Q: What does r2SCAN+rVV10 give for triclinic C$_{28}$H$_{36}$N$_2$ in P$\bar{1}$?
A: The field gradient Vzz (N) is -7.81 ×10²¹ V/m², the field gradient's asymmetry (N) is 0.02, the quadrupole coupling size (N) is 3.86 MHz and the highest NQR line (N) is 2.91 MHz.

Q: What does r2SCAN+rVV10 give for C6H16N2O6P2Pb in C2/c?
A: The field gradient Vzz (N) is -8.56 ×10²¹ V/m², the field gradient's asymmetry (N) is 0.07, the quadrupole coupling size (N) is 4.23 MHz, the highest NQR line (N) is 3.24 MHz, the field gradient Vzz (Pb) is -18.1 ×10²¹ V/m² and the field gradient's asymmetry (Pb) is 0.09.